Simulation summary

r2SCAN+rVV10 with HSE06 band edges predicts that cubic GaP(110) grown on orthorhombic Au2O3(110), coincidence cell 2 has a valence band discontinuity ΔE_v (positive if higher in GaP) of 0.452 eV and a conduction band discontinuity ΔE_c (positive if higher in GaP) of 0.164 eV. HSE06 + SOC gives Ca3In2P4 (space group No. 58) a conductivity-to-relaxation-time ratio (undoped, a direction, 900 K) of 0.00058 ×10¹⁸ per Ω m s, an undoped electrical conductivity over relaxation time along the b axis at 900 K of 0.00019 ×10¹⁸ per Ω m s and an intrinsic σ/τ along c at 900 K of 0.00097 ×10¹⁸ per Ω m s. r2SCAN predicts that Rb3V5O14 (space group No. 157) (at a temperature of 300 K) has a median velocity of phonons carrying heat along the best-conducting direction of 1.6 km/s. LDA predicts that hcp Pd (remark: without LO-TO splitting) has an ω_max(Γ) of 232 cm⁻¹. r2SCAN predicts that BaCu(CO3)F2 (space group P63/m) (at 300 K) has an intragranular κ_lat along the a axis (grain size 100 nm) of 1.6 W/m·K, a lattice thermal conductivity along the b axis within a single 100 nm grain of 1.6 W/m·K and a lattice thermal conductivity along the c axis within a single 100 nm grain of 1.7 W/m·K. r2SCAN gives SrYGa (space group No. 62) an effective mass of electrons of 0.32 m_0. r2SCAN predicts that Pb4Y3BiO14 (space group No. 166) has a ⟨q_Bader⟩(Pb) of 2.14 e, a ⟨q_Bader⟩(Y) of 2.30 e, a ⟨q_Bader⟩(Bi) of 2.00 e and a ⟨q_Bader⟩(O) of -1.25 e. r2SCAN+rVV10 gives Rb3NaCe2Se6 (space group C2/m) an E above hull of 0.0 meV/atom, a cohesion energy of 4.09 eV per atom and a ρ_calc of 4.55 g/cm^3. HSE06 gives a configurationally random alloy of ZnGaRhO4 (space group No. 227) a computed band gap in the presence of spin-orbit coupling of 3.44 eV. r2SCAN predicts that Ba2Sr2Y2Cu6O13 (space group No. 42) has a magnetic moment of 0.00 Bohr magnetons per atom. HSE06 predicts that Cs3Rb(O2)4 (space group I-42m) has a computed energy gap of 2.46 eV. HSE06 gives FePt2Ni (space group No. 123) a N(E) within ~0.2 eV of E_F of 0.249 states/eV per atom, a spin polarisation in the vicinity of the Fermi level of -45.32 % and a largest local magnetic moment (spin contribution) of 3.740 μB. r2SCAN+rVV10 gives KSbH2Br8 (space group P-1) an E_f of -0.65 eV per atom. r2SCAN gives Zn2InTaN4 (space group Pmn21) (at 300 K) an intragranular κ_lat along the a axis (grain size 100 nm) of 14 W/m·K, a lattice thermal conductivity along the b axis within a single 100 nm grain of 11 W/m·K and a lattice thermal conductivity along the c axis within a single 100 nm grain of 14 W/m·K. r2SCAN+U predicts that K3Co2O4 (space group No. 15) has a valence-band effective DOS at 300 K of 2.7e+20 cm^-3, a VB1–VB2 splitting in the spin channel of the VBM of 0.12 eV and an energy separation between the spin-up and spin-down valence-band maxima of 0.38 eV. LDA predicts that Ge3Si5 (space group No. 121) has a computed energy gap of 0.39 eV. HSE06 gives a Cl dopant on a S site (Cl_S) in SrY2S4 (space group No. 62) (4c (0.48, 0.25, 0.28)) an E(+/0) - E_VBM of 2.73 eV and an E_CBM - E(+/0) of 0.03 eV. LDA gives MgC2 (space group No. 136) (remark: without LO-TO splitting) an ω_max(Γ) of 1979 cm⁻¹. r2SCAN+rVV10 gives Ba2Sc2Bi2S(103) (space group No. 139) (terminated by Ba (out of Ba2Sc) over ScS and, on the other side, terminated by Bi over BaSc (out of Ba2Sc) and Bi) an avg. surface energy γ_s of 0.76 J/m^2 and an average isotropic surface stress (positive = tensile) of 0.4 N/m. r2SCAN gives La2MgAl7 (space group No. 115) a CIELAB lightness L* of 81, a redness (a*) of 1, a b* value of -3 and a CIELAB chroma of 3. PBEsol predicts that anti-ThCr2Si2-type Er2BiO2 has a magnetic moment of 1.13 Bohr magnetons per atom. r2SCAN predicts that PdAu3Zn6 (space group No. 11) has a nearest-neighbour Pd–Zn distance of 2.63 Å, a nearest-neighbour Au–Zn distance of 2.69 Å and a first-neighbor distance r(Zn–Zn) of 2.70 Å. r2SCAN+U predicts that Tl4Mg3MnF12 (space group No. 229) has a VB1–VB2 splitting in the spin channel of the VBM of 0.00 eV and an energy separation between the spin-up and spin-down valence-band maxima of 0.47 eV. r2SCAN predicts that Sc8Ag2Zn (space group No. 12) has a reflectance at 450 nm of 46 %, a reflectance at 550 nm of 48 %, a reflectance at 633 nm of 52 % and a reflectance at 650 nm of 53 %. r2SCAN shifted to the HSE06 gap gives InHfSbO6 (space group No. 163) a n_⊥c (λ = 589 nm) of 2.05 and a refractive index n_c at 589 nm of 1.94. PBEsol+DMFT predicts that Ru2Ir3Zn(110) (space group No. 123) (3.8 Å thick layer) has a largest long-lived d-shell local moment in the paramagnetic state of 0.406 μB, a highest instantaneous on-site magnetic moment of the d electrons of 1.652 μB and a ratio of the quasiparticle effective mass to the band mass of 1.195. r2SCAN predicts that HfTiNb (space group No. 164) has a computed band gap in the presence of spin-orbit coupling of 0.00 eV. r2SCAN+rVV10 predicts that Ni5SnTe2 (space group No. 139) has an interband imaginary permittivity ε″ at 3 eV of 5.6 and an interband imaginary permittivity ε″ at 5 eV of 6.6. r2SCAN+rVV10 predicts that C11H10N2O3 (space group No. 11) has an a-axis electron effective mass of 1.3 m_0. r2SCAN gives YbNi4As2 (space group No. 136) (remark: metallic, and in good metals electrons carry most of the heat) a bulk/shear modulus ratio of 2.26, a longitudinal sound velocity v_L of 5.00 km/s, a transverse acoustic velocity of 2.64 km/s, a mean sound velocity v_m of 2.95 km/s, a T_D of 367 K and a minimum lattice thermal conductivity κ_min of 1.0 W/m·K. r2SCAN predicts that Y4BiO4Te (space group No. 123) has a ρ_calc of 6.37 g/cm^3, an energy relative to the most stable decomposition products of 1 meV/atom, a cohesion energy of 6.33 eV per atom and an electronic density of states at the Fermi level N(E_F) of 0.06 per eV per atom. r2SCAN gives LaTiNbO6 (space group No. 5) a Fröhlich coupling constant α for electrons of 5.48, a polaronic binding energy of a conduction electron of 427 meV and an average LO phonon energy of 72 meV.